First-principles data

We ran r²SCAN+rVV10 on cubic BaZrO3(100) with a hexagonal NbN(10-10) overlayer and found that its minimum atom–atom distance between film and substrate is 2.16 angstrom and its interface dipole barrier is 1.69 eV.

When V3Si2O8 (space group Pc) is calculated with r²SCAN+U, the valence-band separation Ev1 − Ev2 within the VBM spin channel is 0.20 eV.

When ThPuO4 (space group R-3m) is calculated with r²SCAN, the magnetic moment is 0.67 μB per atom.

We ran HSE06 + SOC on free holes in ZnAl10O16 (space group R3m) (remark: The holes are so heavy that they may hop rather than move in bands, which the calculation assumes) and found that its maximum power factor divided by relaxation time at room temperature is 10 ×10¹⁰ W/(m K² s), its maximum power factor divided by relaxation time at 600 K is 9.8 ×10¹⁰ W/(m K² s) and its maximum power factor divided by relaxation time at 900 K is 12 ×10¹⁰ W/(m K² s).

When PtAu5 (space group Cmmm) is calculated with r²SCAN, the NN Pt–Au separation is 2.79 angstrom and the distance between nearest gold atoms is 2.84 angstrom.

We ran r²SCAN+rVV10 on ZnCN2 (space group P4_2/mmc) and found that its calculated density is 3.44 g/cm3 and its cohesive energy is 4.86 eV per atom.

We ran r²SCAN on La2PtCu (space group Amm2) and found that its formation energy is -0.72 eV per atom.

We ran TASK on B6Sb5P (space group P31m) (+1.5% shear strain between [11-20] and [0001]) and found that its calculated direct gap Eg,dir is 1.556 eV.

When Na3La2ScSe6 (space group C2/m) is calculated with r²SCAN+rVV10, the Vzz(La) is 4.16 ×10²¹ V/m², the ηQ(La) is 0.12, the unsigned quadrupole coupling constant (QCC) of La is 20.7 MHz, the highest-frequency La NQR line is 4.43 MHz, the Vzz(Sc) is -0.43 ×10²¹ V/m² and the ηQ(Sc) is 0.36.

When Pd migration by the vacancy mechanism in MnPd2 (space group Pnma) (path: the easiest) is calculated with r²SCAN on a learned potential's paths, the migration energy barrier is 1.00 eV.

We ran r²SCAN on LiPtBe4 (space group F-43m) and found that its unscreened Drude plasma frequency ħω_p is 6.01 eV, its energy of the lowest plasmon mode is 20.01 eV, its solar energy absorption of an opaque layer is 44 %, its light transmittance τv of a 10 nm layer is 44 % and its average imaginary part of the interband relative permittivity (800–2500 nm) is 14.

When Ir2InB2 (space group I4/mmm) is calculated with r²SCAN, the calculated density is 13.71 g/cm3, the energy relative to competing phases is 13 meV/atom, the cohesive energy is 6.04 eV per atom and the DOS at EF is 0.34 per eV per atom.